Simulation summary

C14H13N3O in P2_1, monoclinic
functional: r2SCAN+rVV10
distance to the convex hull: 246 meV atom⁻¹
cohesion energy: 5.04 eV per atom
ρ: 1.38 g cm⁻³

Li4SmTm3Te8 in R-3m, rhombohedral
functional: r2SCAN+rVV10
remark: 4f levels left out
distance to the convex hull: 6 meV atom⁻¹
ρ: 6.31 g cm⁻³
energy of formation including the spin-orbit interaction: -1.494 eV per atom

C2H6CoO6 in P2_1/c, monoclinic
functional: r2SCAN+U+rVV10
distance to the convex hull: 82 meV atom⁻¹
ρ: 2.23 g cm⁻³

Cs4CdSb2 in R-3m
functional: r2SCAN+rVV10
distance to the convex hull: 0.0 meV atom⁻¹
cohesion energy: 2.00 eV per atom
ρ: 3.89 g cm⁻³
energy of formation including the spin-orbit interaction: -0.574 eV per atom

tetragonal trithallium lead pentabromide
functional: r2SCAN+rVV10
distance to the convex hull: 7 meV atom⁻¹
cohesion energy: 2.95 eV per atom
ρ: 7.00 g cm⁻³
energy of formation including the spin-orbit interaction: -0.905 eV per atom
measured: Tl3PbBr5 (orthorhombic, P212121): density = 6.8 g/cm³

K5TaO4Cl2 in Amm2, orthorhombic
functional: r²SCAN
distance to the convex hull: 53 meV atom⁻¹
cohesion energy: 4.51 eV per atom
ρ: 3.06 g cm⁻³
energy of formation including the spin-orbit interaction: -2.332 eV per atom

Ag2BeSiO4 in Pca2_1, orthorhombic
functional: r²SCAN
distance to the convex hull: 26 meV atom⁻¹
cohesion energy: 5.11 eV per atom
ρ: 5.92 g cm⁻³

CeBiNSe2 in P4/nmm, tetragonal
functional: r2SCAN+rVV10
distance to the convex hull: 30 meV atom⁻¹
cohesion energy: 4.58 eV per atom
ρ: 7.25 g cm⁻³
energy of formation including the spin-orbit interaction: -1.116 eV per atom

CePrBr5 in P21/m
functional: r2SCAN+rVV10
remark: 4f levels left out
distance to the convex hull: 1 meV atom⁻¹
ρ: 5.16 g cm⁻³
total magnetic moment without the Pr 4f contribution: 2 μB per formula unit

Rb3K2PuO6 in C2/m
functional: r²SCAN
distance to the convex hull: 0.0 meV atom⁻¹
cohesion energy: 4.10 eV per atom
ρ: 4.91 g cm⁻³
energy of formation including the spin-orbit interaction: -2.133 eV per atom

Sr3Fe2Ge3O12 in Ia-3d, cubic
functional: r2SCAN+U
distance to the convex hull: 0.0 meV atom⁻¹
ρ: 5.16 g cm⁻³

Rb2LiSrBr5 in Cmc2_1, orthorhombic
functional: r2SCAN+rVV10
distance to the convex hull: 17 meV atom⁻¹
cohesion energy: 3.48 eV per atom
ρ: 3.66 g cm⁻³

LiSnVCl6 in P-31c, trigonal
functional: r2SCAN+U
distance to the convex hull: 44 meV atom⁻¹
ρ: 3.00 g cm⁻³
energy of formation including the spin-orbit interaction: -1.464 eV per atom

K3NaNp2S6 in C2/m, monoclinic
functional: r2SCAN+rVV10
distance to the convex hull: 0.0 meV atom⁻¹
cohesion energy: 4.45 eV per atom
ρ: 4.28 g cm⁻³
energy of formation including the spin-orbit interaction: -1.744 eV per atom

CaVOS2 in C2/m, monoclinic
functional: r²SCAN
distance to the convex hull: 79 meV atom⁻¹
cohesion energy: 5.12 eV per atom
ρ: 3.51 g cm⁻³

perovskite-type RbNbO3 in Amm2
functional: r²SCAN
distance to the convex hull: 28 meV atom⁻¹
cohesion energy: 5.84 eV per atom
ρ: 5.45 g cm⁻³

Li6FeF8 in Immm, orthorhombic
functional: r2SCAN+U
distance to the convex hull: 66 meV atom⁻¹
ρ: 3.00 g cm⁻³

C15H14ClN5O4 in C2/c
functional: r2SCAN+rVV10
distance to the convex hull: 416 meV atom⁻¹
cohesion energy: 4.82 eV per atom
ρ: 1.65 g cm⁻³

CsLi2Cl3 in Pbcn, orthorhombic
functional: r2SCAN+rVV10
distance to the convex hull: 1 meV atom⁻¹
cohesion energy: 3.52 eV per atom
ρ: 2.78 g cm⁻³

C13H11AgClN3 in P-1
functional: r2SCAN+rVV10
distance to the convex hull: 255 meV atom⁻¹
cohesion energy: 5.00 eV per atom
ρ: 1.97 g cm⁻³

Rb2Pu3RuO12 in P2
functional: r²SCAN
distance to the convex hull: 98 meV atom⁻¹
cohesion energy: 5.17 eV per atom
ρ: 6.29 g cm⁻³
energy of formation including the spin-orbit interaction: -2.379 eV per atom

SrTa4O11 in P6_322, hexagonal
functional: r²SCAN
distance to the convex hull: 0.0 meV atom⁻¹
cohesion energy: 7.28 eV per atom
ρ: 7.81 g cm⁻³
energy of formation including the spin-orbit interaction: -3.217 eV per atom

zinc orthoarsenate in P2_1/c, monoclinic
functional: r²SCAN
distance to the convex hull: 0.0 meV atom⁻¹
cohesion energy: 4.06 eV per atom
ρ: 4.93 g cm⁻³
measured: Zn3(AsO4)2 (phase not stated): density = 4.913 g/cm³ (288 K)

Fr3RhO3 in P2_1/m, monoclinic
functional: r2SCAN+rVV10
distance to the convex hull: 16 meV atom⁻¹
ρ: 7.34 g cm⁻³
energy of formation including the spin-orbit interaction: -1.208 eV per atom

Y2CoPdO6 in P2_1/c, monoclinic
functional: r2SCAN+U
distance to the convex hull: 21 meV atom⁻¹
ρ: 6.39 g cm⁻³

Tl2Cu2US4 in C2/m
functional: r²SCAN
distance to the convex hull: 0.0 meV atom⁻¹
cohesion energy: 4.17 eV per atom
ρ: 7.30 g cm⁻³
energy of formation including the spin-orbit interaction: -0.885 eV per atom

YSb3Te6 in P2_1/m, monoclinic
functional: r2SCAN+rVV10
distance to the convex hull: 33 meV atom⁻¹
cohesion energy: 3.26 eV per atom
ρ: 6.08 g cm⁻³
energy of formation including the spin-orbit interaction: -0.475 eV per atom

CsTbTe2 in P63/mmc
functional: r2SCAN+rVV10
remark: 4f levels left out
distance to the convex hull: 0.0 meV atom⁻¹
ρ: 5.84 g cm⁻³
energy of formation including the spin-orbit interaction: -1.658 eV per atom

Sc(SH)S in Cmc21
functional: r2SCAN+rVV10
distance to the convex hull: 29 meV atom⁻¹
cohesion energy: 4.60 eV per atom
ρ: 2.31 g cm⁻³

Sr2CaAsN in P4/mmm, tetragonal
functional: r2SCAN+rVV10
distance to the convex hull: 34 meV atom⁻¹
cohesion energy: 3.96 eV per atom
ρ: 4.14 g cm⁻³

Rb2NaInCl6 in P2_1/c, monoclinic
functional: r2SCAN+rVV10
distance to the convex hull: 0.0 meV atom⁻¹
cohesion energy: 3.33 eV per atom
ρ: 3.15 g cm⁻³

caesium hexafluorotitanate in Fm-3m, cubic
functional: r²SCAN
distance to the convex hull: 7 meV atom⁻¹
cohesion energy: 4.80 eV per atom
ρ: 3.85 g cm⁻³
measured: Cs2TiF6 (P-3m1): density = 4.1 g/cm³